Simulation summary

1. Cs2Sn(NH2)6 (P-3), N vacancy, in equilibrium with the phases into which the crystal would decompose: r2SCAN+rVV10 with HSE06 band edges ΔEf(q = +1) with the Fermi energy at the VBM -1.18 eV, ΔEf(q = 0) with the Fermi energy at the VBM 1.92 eV, ΔEf(q = -1) with the Fermi energy at the VBM 5.27 eV
2. Cd3BeS4 (P-43m, cubic), Be self-interstitial (Be_i), under the most favorable growth conditions for the defect: r2SCAN with HSE06 band edges (remark: further charges may be stable) ΔEf(q = +2) with the Fermi energy at the VBM -1.99 eV
3. 2H-tungsten diselenide, As interstitial (As_i), under the most favorable growth conditions for the defect: r2SCAN+rVV10 with HSE06 band edges (remark: further charges may be stable) ΔEf(q = +3) with the Fermi energy at the VBM 3.97 eV, ΔEf(q = +2) with the Fermi energy at the VBM 3.85 eV, ΔEf(q = +1) with the Fermi energy at the VBM 4.18 eV, ΔEf(q = 0) with the Fermi energy at the VBM 4.34 eV, ΔEf(q = -1) with the Fermi energy at the VBM 4.68 eV
4. Ba2LaSbO6 (R-3), interstitial H, in the growth that favours it most: r2SCAN with HSE06 band edges ΔEf(q = +1) with the Fermi energy at the VBM -1.65 eV, ΔEf(q = 0) with the Fermi energy at the VBM 3.13 eV, ΔEf(q = -1) with the Fermi energy at the VBM 6.20 eV
5. BeCN2 (I-4m2), O on N's site, in equilibrium with the phases into which the crystal would decompose: r2SCAN with HSE06 band edges ΔEf(q = +1) with the Fermi energy at the VBM 1.01 eV, ΔEf(q = 0) with the Fermi energy at the VBM 3.54 eV, ΔEf(q = -1) with the Fermi energy at the VBM 5.44 eV, ΔEf(q = -2) with the Fermi energy at the VBM 9.90 eV, ΔEf(q = -3) with the Fermi energy at the VBM 14.85 eV
6. Ga4AsP3 (P-43m, cubic), P-site vacancy (V_P), under the most favorable growth conditions for the defect: r2SCAN with HSE06 band edges ΔEf(q = +3) with the Fermi energy at the VBM 1.77 eV, ΔEf(q = +2) with the Fermi energy at the VBM 1.99 eV, ΔEf(q = +1) with the Fermi energy at the VBM 1.90 eV, ΔEf(q = 0) with the Fermi energy at the VBM 2.84 eV, ΔEf(q = -1) with the Fermi energy at the VBM 3.43 eV, ΔEf(q = -2) with the Fermi energy at the VBM 5.44 eV
7. CaO2 (C2/c), interstitial H, in equilibrium with the phases into which the crystal would decompose: r2SCAN with HSE06 band edges ΔEf(q = +1) with the Fermi energy at the VBM 0.78 eV, ΔEf(q = 0) with the Fermi energy at the VBM 1.94 eV
8. NaInSnS4 (I-4, tetragonal), H interstitial (H_i), under the most favorable growth conditions for the defect: r2SCAN+rVV10 with HSE06 band edges ΔEf(q = +1) with the Fermi energy at the VBM -0.84 eV, ΔEf(q = -1) with the Fermi energy at the VBM 4.06 eV
9. Cu2ZnSiSe2S2 (C2, monoclinic), F substituting for Se (F_Se), under the most favorable growth conditions for the defect: r2SCAN with HSE06 band edges ΔEf(q = +1) with the Fermi energy at the VBM 0.71 eV, ΔEf(q = -1) with the Fermi energy at the VBM 3.97 eV
10. copper zinc silicon sulfide (Pc, monoclinic), Co substituting for Zn (Co_Zn), under the most favorable growth conditions for the defect: r2SCAN with HSE06 band edges (remark: Its formation energy is below zero at every Fermi level, so either the crystal takes up this defect in bulk, or a competing phase that would limit it isn't listed) ΔEf(q = +1) with the Fermi energy at the VBM 0.48 eV, ΔEf(q = 0) with the Fermi energy at the VBM -0.13 eV, ΔEf(q = -1) with the Fermi energy at the VBM 1.82 eV, ΔEf(q = -2) with the Fermi energy at the VBM 5.10 eV, ΔEf(q = -3) with the Fermi energy at the VBM 8.61 eV
11. La3InO6 (Cmc21, orthorhombic), La antisite on the In site (La_In), under the most favorable growth conditions for the defect: r2SCAN with HSE06 band edges (remark: further charges may be stable) ΔEf(q = -1) with the Fermi energy at the VBM 4.64 eV, ΔEf(q = -2) with the Fermi energy at the VBM 7.90 eV
12. BaSr4Au2O8 (I4/mmm, tetragonal), Ba-site vacancy (V_Ba), under the most favorable growth conditions for the defect: r2SCAN with HSE06 band edges (remark: further charges may be stable) ΔEf(q = -1) with the Fermi energy at the VBM 3.32 eV, ΔEf(q = -2) with the Fermi energy at the VBM 4.13 eV
13. Ag2CdGeTeSe3 (Cm), Sr on Ag's site, in the growth that favours it most: r2SCAN+rVV10 with HSE06 band edges ΔEf(q = +1) with the Fermi energy at the VBM 1.03 eV, ΔEf(q = 0) with the Fermi energy at the VBM 1.72 eV, ΔEf(q = -1) with the Fermi energy at the VBM 3.11 eV
14. Na2Cu2ZrS4 (C2/m, monoclinic), Cu antisite on the Zr site (Cu_Zr), under the most favorable growth conditions for the defect: r2SCAN with HSE06 band edges ΔEf(q = -1) with the Fermi energy at the VBM 2.51 eV, ΔEf(q = -3) with the Fermi energy at the VBM 2.93 eV
15. magnesium chloride diammoniate (C2/m, monoclinic), O substituting for N (O_N), reservoirs: phases into which the host would decompose: r2SCAN+rVV10 with HSE06 band edges (remark: The perfect crystal gains by a distortion that a defect or a carrier set off in another calculation, so it is probably unstable at 0 K, and these numbers are for the undistorted form) ΔEf(q = +1) with the Fermi energy at the VBM -0.88 eV, ΔEf(q = 0) with the Fermi energy at the VBM 3.26 eV, ΔEf(q = -1) with the Fermi energy at the VBM 6.18 eV
16. tetragonal potassium tetrahydroborate, Dy substituting for K (Dy_K), reservoirs: phases into which the host would decompose: r2SCAN with HSE06 band edges ΔEf(q = +2) with the Fermi energy at the VBM -5.59 eV, ΔEf(q = +1) with the Fermi energy at the VBM -0.83 eV, ΔEf(q = 0) with the Fermi energy at the VBM 5.14 eV, ΔEf(q = -1) with the Fermi energy at the VBM 12.28 eV, ΔEf(q = -2) with the Fermi energy at the VBM 20.26 eV
17. Ca2Ge (Fm-3m), interstitial H, in the growth that favours it most: r2SCAN with HSE06 band edges (remark: further charges may be stable) ΔEf(q = +1) with the Fermi energy at the VBM 0.06 eV, ΔEf(q = 0) with the Fermi energy at the VBM 1.00 eV, ΔEf(q = -1) with the Fermi energy at the VBM 1.83 eV
18. Ga8As7P (F-43m, cubic), Mg substituting for Ga (Mg_Ga), site 16e, (x, y, z) = (0.62, 0.62, 0.62), μ limit with the lowest defect E_form: r2SCAN with HSE06 band edges ΔEf(q = 0) with the Fermi energy at the VBM 0.96 eV, ΔEf(q = -1) with the Fermi energy at the VBM 0.99 eV
19. MgZnSe2 (I-42d, tetragonal), Li substituting for Mg (Li_Mg), under the most favorable growth conditions for the defect: r2SCAN+rVV10 with HSE06 band edges (remark: further charges may be stable) ΔEf(q = +1) with the Fermi energy at the VBM 1.08 eV, ΔEf(q = 0) with the Fermi energy at the VBM 0.95 eV, ΔEf(q = -1) with the Fermi energy at the VBM 1.59 eV
20. Mg3ZnO4 (P-43m, cubic), Mg-site vacancy (V_Mg), under the most favorable growth conditions for the defect: r2SCAN with HSE06 band edges ΔEf(q = +4) with the Fermi energy at the VBM 4.53 eV, ΔEf(q = -1) with the Fermi energy at the VBM 5.82 eV, ΔEf(q = -2) with the Fermi energy at the VBM 8.91 eV
21. InGaN2 (I-42d, tetragonal), Ce substituting for In (Ce_In), reservoirs: phases into which the host would decompose: r2SCAN with HSE06 band edges (remark: further charges may be stable) ΔEf(q = +1) with the Fermi energy at the VBM -0.37 eV, ΔEf(q = 0) with the Fermi energy at the VBM 0.92 eV
22. PdTiO4 (I41md, tetragonal), Cl substituting for O (Cl_O), 8b site (0, 0.31, 0.99), in equilibrium with the compound's decomposition products: r2SCAN with HSE06 band edges (remark: further charges may be stable) ΔEf(q = +1) with the Fermi energy at the VBM 1.56 eV
23. LaHPo (P-6m2, hexagonal), La-site vacancy (V_La), under the most favorable growth conditions for the defect: r2SCAN with HSE06 band edges ΔEf(q = +3) with the Fermi energy at the VBM 4.43 eV, ΔEf(q = +2) with the Fermi energy at the VBM 3.78 eV, ΔEf(q = +1) with the Fermi energy at the VBM 3.99 eV, ΔEf(q = 0) with the Fermi energy at the VBM 4.63 eV, ΔEf(q = -1) with the Fermi energy at the VBM 4.94 eV, ΔEf(q = -2) with the Fermi energy at the VBM 7.48 eV
24. 2H-molybdenum(IV) sulfide, Sc substituting for Mo (Sc_Mo), under the most favorable growth conditions for the defect: r2SCAN+rVV10 with HSE06 band edges (remark: further charges may be stable) ΔEf(q = +1) with the Fermi energy at the VBM 3.31 eV, ΔEf(q = 0) with the Fermi energy at the VBM 2.80 eV, ΔEf(q = -1) with the Fermi energy at the VBM 2.97 eV, ΔEf(q = -2) with the Fermi energy at the VBM 3.90 eV